formula, space group, case, functional, remark, result
barium magnesium oxide (BaMgO2), Cmcm, "oxygen vacancy, 4a site at x = 0, y = 0, z = 0, growth conditions giving the lowest defect formation energy", r2SCAN with HSE06 band edges, further charges may be stable, charge-state +2 formation energy (E_F at the VB maximum) -4.67 eV; charge-state +1 formation energy (E_F at the VB maximum) -2.30 eV
wurtzite GaN, P63mc, "Co on Ga's site, in the growth that favours it most", r2SCAN with HSE06 band edges, -, charge-state +2 formation energy (E_F at the VB maximum) 1.44 eV; charge-state +1 formation energy (E_F at the VB maximum) 1.82 eV; charge-state 0 formation energy (E_F at the VB maximum) 2.51 eV; charge-state -1 formation energy (E_F at the VB maximum) 4.31 eV
ZnTiF6, R-3, "interstitial H, in the growth that favours it most", r2SCAN with HSE06 band edges, -, charge-state +1 formation energy (E_F at the VB maximum) -3.50 eV; charge-state 0 formation energy (E_F at the VB maximum) 1.89 eV; charge-state -1 formation energy (E_F at the VB maximum) 8.38 eV
silver beryllium tin sulfide (Ag2BeSnS4), I-4, "antimony dopant on a tin site, at the allowed chemical potentials that minimize its formation energy", r2SCAN with HSE06 band edges, -, charge-state +1 formation energy (E_F at the VB maximum) -0.20 eV; charge-state 0 formation energy (E_F at the VB maximum) 0.99 eV; charge-state -1 formation energy (E_F at the VB maximum) 2.61 eV
thorium nitride iodide (ThNI), P4/nmm, "native nitrogen interstitial, at the allowed chemical potentials that minimize its formation energy", r2SCAN+rVV10 with HSE06 band edges, -, charge-state +1 formation energy (E_F at the VB maximum) 2.70 eV; charge-state 0 formation energy (E_F at the VB maximum) 4.02 eV; charge-state -1 formation energy (E_F at the VB maximum) 5.37 eV; charge-state -2 formation energy (E_F at the VB maximum) 9.10 eV
zinkosite (zinc sulfate), -, "lithium interstitial defect, at the allowed chemical potentials that minimize its formation energy", r2SCAN with HSE06 band edges, "further charges may be stable; By its imaginary polar vibration the perfect crystal would distort at 0 K, and these numbers are for the undistorted form", charge-state +1 formation energy (E_F at the VB maximum) -2.64 eV
LaBiCu2O2Se2, P4mm, "nitrogen dopant on a selenium site, 1a site at x = 0, y = 0, z = 0.48, growth conditions giving the lowest defect formation energy", r2SCAN with HSE06 band edges, -, charge-state -1 formation energy (E_F at the VB maximum) 4.03 eV
strontium indate (SrIn2O4), Pnma, "strontium on the indium site, 4c site (0.07, 0.25, 0.39), most favorable growth conditions for this defect", r2SCAN with HSE06 band edges, -, charge-state +1 formation energy (E_F at the VB maximum) 1.50 eV; charge-state 0 formation energy (E_F at the VB maximum) 1.65 eV; charge-state -1 formation energy (E_F at the VB maximum) 2.77 eV
strontium scandium gallium sulfide (Sr2ScGaS5), Cmc2_1, "gallium on the scandium site, at the allowed chemical potentials that minimize its formation energy", r2SCAN with HSE06 band edges, -, charge-state +2 formation energy (E_F at the VB maximum) 0.20 eV; charge-state +1 formation energy (E_F at the VB maximum) 0.40 eV; charge-state 0 formation energy (E_F at the VB maximum) 0.86 eV; charge-state -1 formation energy (E_F at the VB maximum) 3.42 eV; charge-state -2 formation energy (E_F at the VB maximum) 6.22 eV
silver tin selenide (Ag2SnSe3), Imm2, "silver on the tin site, at the allowed chemical potentials that minimize its formation energy", r2SCAN+rVV10 with HSE06 band edges, -, charge-state +1 formation energy (E_F at the VB maximum) 2.08 eV; charge-state 0 formation energy (E_F at the VB maximum) 1.51 eV; charge-state -1 formation energy (E_F at the VB maximum) 1.92 eV; charge-state -2 formation energy (E_F at the VB maximum) 2.05 eV
Zn3BeS4, I-42m, "Al on Zn's site, site 4d at 0 0.5 0.25, in the growth that favours it most", r2SCAN with HSE06 band edges, further charges may be stable, charge-state +1 formation energy (E_F at the VB maximum) -2.06 eV; charge-state -1 formation energy (E_F at the VB maximum) 5.09 eV; charge-state -3 formation energy (E_F at the VB maximum) 13.87 eV
yttrium sulfide (Y2S3), Pnma, "oxygen dopant on a sulfur site, 4c site (0.27, 0.25, 0.19), most favorable growth conditions for this defect", r2SCAN with HSE06 band edges, -, charge-state +2 formation energy (E_F at the VB maximum) 1.23 eV; charge-state 0 formation energy (E_F at the VB maximum) 1.22 eV
bismuth scandium sulfide (BiScS3), P2_1/m, "scandium on the bismuth site, at the allowed chemical potentials that minimize its formation energy", r2SCAN+rVV10 with HSE06 band edges, -, charge-state +3 formation energy (E_F at the VB maximum) 0.72 eV; charge-state +2 formation energy (E_F at the VB maximum) 0.43 eV; charge-state 0 formation energy (E_F at the VB maximum) 0.21 eV
spinel MgSc2Se4, Fd-3m, "interstitial Se, in the growth that favours it most", r2SCAN with HSE06 band edges, -, charge-state +2 formation energy (E_F at the VB maximum) 0.97 eV; charge-state +1 formation energy (E_F at the VB maximum) 1.10 eV; charge-state 0 formation energy (E_F at the VB maximum) 1.32 eV; charge-state -2 formation energy (E_F at the VB maximum) 5.58 eV
Cu2SiSeS2, Imm2, "phosphorus dopant on a silicon site, at the allowed chemical potentials that minimize its formation energy", r2SCAN with HSE06 band edges, -, charge-state +1 formation energy (E_F at the VB maximum) 1.45 eV; charge-state 0 formation energy (E_F at the VB maximum) 1.94 eV; charge-state -1 formation energy (E_F at the VB maximum) 2.82 eV; charge-state -2 formation energy (E_F at the VB maximum) 4.57 eV; charge-state -3 formation energy (E_F at the VB maximum) 5.91 eV
Au3SbS3, R3c, "nitrogen dopant on a sulfur site, at the allowed chemical potentials that minimize its formation energy", r2SCAN with HSE06 band edges, -, charge-state +1 formation energy (E_F at the VB maximum) 3.82 eV; charge-state 0 formation energy (E_F at the VB maximum) 3.40 eV; charge-state -1 formation energy (E_F at the VB maximum) 4.23 eV; charge-state -3 formation energy (E_F at the VB maximum) 8.54 eV